DFT results

We ran PET-OMAD-S (machine-learned potential) on Y2C3N6 [C2/m] and found that its cell volume is 274.9 Å³ and its number of formula units Z is 2.
We ran DFT-PBEsol on Rb4PtP2 [C2/m] and found that its cell volume (14 atoms) is 512.9 Å³.
When Ru5Pt2Ni [R-3m] is calculated with MACE-MPA-0 (machine-learned potential), the cell volume (hexagonal axes) is 344.6 Å³ and the number of atoms in the cell is 24.
We ran hybrid DFT (HSE06) on LiHg2TlS4 [I-42m] and found that its cell volume is 397.8 Å³, its number of atoms in the cell is 16 and its volume per atom is 24.86 Å³.